compound	symmetry	system	theory	result
cinnabar (HgS)	P3221	interstitial F	the study of a defect (r²SCAN+rVV10, against HSE06's band edges)	ΔHf of the defect at EF = E_VBM + Eg/2 in its most favorable growth limit 1.18 eV; midgap interstitial formation energy E_form relative to the elemental phase -1.33 eV
CsDyMgSe3	Cmcm	Li on Mg's site	the study of a defect (r²SCAN, against HSE06's band edges, with one trapped carrier's self-interaction removed)	ΔHf of the defect at EF = E_VBM + Eg/2 in its most favorable growth limit -0.36 eV
wurtzite BeO	-	sodium interstitial (Naᵢ)	the study of a defect (r²SCAN, against HSE06's band edges)	ΔHf of the defect at EF = E_VBM + Eg/2 in its most favorable growth limit 6.56 eV; Na_i formation energy (EF at midgap, elemental Na reference) 6.56 eV
AlInO₃	Pnma	hydrogen interstitial (Hᵢ)	the study of a defect (r²SCAN, against HSE06's band edges)	ΔHf of the defect at EF = E_VBM + Eg/2 in its most favorable growth limit 0.63 eV